Simulation summary

PBEsol+DMFT run on Ti4WCu3 (P4/mmm) finished: highest long-lived on-site d-electron moment in the paramagnetic (PM) phase = 0.619 μB, largest instantaneous d-shell moment m_inst = 1.752 μB, m*/m_band = 1.440
PBEsol+DMFT run on PdAg2F6 (P-31m), neutral antisite palladium on the silver sublattice (Pd(Ag)), calculated in a cell of 27 atoms finished: highest long-lived on-site d-electron moment in the paramagnetic (PM) phase = 1.845 μB, largest instantaneous d-shell moment m_inst = 1.890 μB
PBEsol+DMFT run on Cu2CoS3 (Pmmn), +1% strain along the [001] axis, no transverse cell relaxation finished: highest long-lived on-site d-electron moment in the paramagnetic (PM) phase = 0.282 μB, largest instantaneous d-shell moment m_inst = 1.536 μB, m*/m_band = 1.270
PBEsol+DMFT run on Ti5Al3 (I4/mcm) finished: highest long-lived on-site d-electron moment in the paramagnetic (PM) phase = 0.388 μB, largest instantaneous d-shell moment m_inst = 1.688 μB, m*/m_band = 1.351
PBEsol+DMFT run on ZnSe, niobium on the zinc site (Nb(Zn)), 1 out of 16 finished: highest long-lived on-site d-electron moment in the paramagnetic (PM) phase = 2.576 μB, largest instantaneous d-shell moment m_inst = 2.785 μB
PBEsol+DMFT run on FeIr7 (Fm-3m) (remark: not the ground state) finished: highest long-lived on-site d-electron moment in the paramagnetic (PM) phase = 1.626 μB, largest instantaneous d-shell moment m_inst = 2.348 μB, m*/m_band = 1.575
PBEsol+DMFT run on NbC (P-6m2) finished: highest long-lived on-site d-electron moment in the paramagnetic (PM) phase = 0.128 μB, largest instantaneous d-shell moment m_inst = 1.659 μB, m*/m_band = 1.081
PBEsol+DMFT run on B2 ZrCo (Pm-3m), (110) surface, 13.3 Å film (remark: not the ground state) finished: highest long-lived on-site d-electron moment in the paramagnetic (PM) phase = 0.561 μB, largest instantaneous d-shell moment m_inst = 1.530 μB, m*/m_band = 1.632
PBEsol+DMFT run on Ta2NbWC2 (P3m1) finished: highest long-lived on-site d-electron moment in the paramagnetic (PM) phase = 0.017 μB, largest instantaneous d-shell moment m_inst = 1.678 μB, m*/m_band = 1.024
PBEsol+DMFT run on TaNbB4 (P6/mmm), m/n superlattice, m = 1, n = 1 finished: highest long-lived on-site d-electron moment in the paramagnetic (PM) phase = 0.072 μB, largest instantaneous d-shell moment m_inst = 1.679 μB, m*/m_band = 1.038
PBEsol+DMFT run on Ti3In2, (10-11) film, about 8 Å thick ({411} on the underlying cubic axes) finished: highest long-lived on-site d-electron moment in the paramagnetic (PM) phase = 0.603 μB, largest instantaneous d-shell moment m_inst = 1.758 μB, m*/m_band = 1.454
PBEsol+DMFT run on Ti2MnSe6 (C2/m), indium on the titanium site (In(Ti)), 1 out of 6 finished: highest long-lived on-site d-electron moment in the paramagnetic (PM) phase = 3.121 μB, largest instantaneous d-shell moment m_inst = 3.358 μB